| Crystal | Space group | Theory | Result |
|---|---|---|---|
| Tb$_3$Co$_3$Ga | #63 | r²SCAN | net moment without 4f moments 2.95 μB per formula unit; magnetisation without 4f moments 0.26 T; spin polarisation at Fermi level percent without 4f moments -6 |
| Tb$_2$Fe$_{17}$N$_3$ | #166 | r²SCAN | net moment without 4f moments 44.35 μB per formula unit; magnetisation without 4f moments 1.88 T; spin polarisation at Fermi level percent without 4f moments 11 |
| B2 NdHg | - | r²SCAN | net moment without 4f moments 0.47 μB per formula unit; magnetisation without 4f moments 0.099 T; spin polarisation at Fermi level percent without 4f moments 48 |
| Ho$_5$Co$_2$Bi | #140 | r²SCAN | net moment without 4f moments 0.00 μB per formula unit |
| TmFe4Si2 | Pnnm | r²SCAN | net moment without 4f moments 9.02 μB per formula unit; magnetisation without 4f moments 1.08 T; spin polarisation at Fermi level percent without 4f moments 33 |
| K$_2$HoPuO$_6$ | #225 | r²SCAN | net moment without 4f moments 0.00 μB per formula unit |
| ErFe5P3 | Pnma | r²SCAN | net moment without 4f moments 0.00 μB per formula unit |
| Tm3Ni13B2 | P6/mmm | r²SCAN | net moment without 4f moments 0.00 μB per formula unit |
| K$_3$Dy$_3$PaS$_8$ | #166 | r2SCAN+rVV10 | net moment without 4f moments 0.00 μB per formula unit |